Computed values

Within r2SCAN+rVV10, GdH2Cl [R-3m] is found to have an occupied Cl 3p band center relative to the valence band maximum of -3.94 eV. Within r2SCAN+rVV10, Tl2BrCl [Fm-3m] is found to have an occupied Cl 3p band center relative to the valence band maximum of -1.89 eV. Ga₂Te₂S [Cc, #9] was studied in r2SCAN+rVV10, where its occupied Te 5p band center relative to the valence band maximum equals -2.39 eV, its per-atom electron population of the occupied S(3p) states equals 4.5 and its occupied S 3p band center relative to the valence band maximum equals -3.85 eV. RbTlAg2Cl6 [R3] was studied in r2SCAN+rVV10, where its occupied Ag 4d band center relative to the valence band maximum equals -2.04 eV, its per-atom electron population of the occupied Cl(3p) states equals 5.5 and its occupied Cl 3p band center relative to the valence band maximum equals -2.81 eV. Within DFT (r2SCAN), BaCu2HfS4 [I222] is found to have an occupied S 3p band center relative to the valence band maximum of -3.38 eV. Within r2SCAN+rVV10, KNaTlI3 [P21/m] is found to have an occupied I 5p band center relative to the valence band maximum of -1.30 eV. Within r2SCAN+rVV10, SbI₅Cl₆ [P1̄, #2] is found to have an occupied Cl 3p band center relative to the valence band maximum of -2.61 eV. Within r2SCAN+rVV10, PuNaKSe₃ [P2₁/m, #11] is found to have an occupied Se 4p band center relative to the valence band maximum of -1.66 eV. Within r2SCAN+rVV10, Na3BiSc2Te6 [C2/m] is found to have an occupied Te 5s band center relative to the valence band maximum of -10.29 eV, a per-atom electron population of the occupied Te(5p) states of 4.8 and an occupied Te 5p band center relative to the valence band maximum of -1.82 eV. PuLiKCl₆ [P3̄1c, #163] was studied in r2SCAN+U, where its occupied Cl 3p band center relative to the valence band maximum equals -1.36 eV. InTa6Cl18 [R-3] was studied in DFT (r2SCAN), where its occupied Cl 3p band center relative to the valence band maximum equals -4.67 eV. Within r2SCAN+rVV10, AgCeBaTe₂Se [Cmcm, #63] is found to have an occupied Se 4p band center relative to the valence band maximum of -3.10 eV. Within r2SCAN+rVV10, HfCuRbTe₃ [P2₁/m, #11] is found to have an occupied Te 5s band center relative to the valence band maximum of -11.47 eV, a per-atom electron population of the occupied Te(5p) states of 4.7 and an occupied Te 5p band center relative to the valence band maximum of -3.02 eV. Within r2SCAN+rVV10, GaBa₂LiS₄ [P2₁/m, #11] is found to have an occupied S 3p band center relative to the valence band maximum of -1.64 eV. Within r2SCAN+U, PuAgRb₂Cl₆ [I4/m, #87] is found to have an occupied Pu 5f band center relative to the valence band maximum of -0.51 eV, a per-atom electron population of the occupied Cl(3p) states of 5.5 and an occupied Cl 3p band center relative to the valence band maximum of -2.85 eV. Within r2SCAN+rVV10, PuAg₂K₂Se₄ [C2/m, #12] is found to have an occupied Pu 5f band center relative to the valence band maximum of -1.42 eV, a per-atom electron population of the occupied Se(4p) states of 4.7 and an occupied Se 4p band center relative to the valence band maximum of -2.24 eV.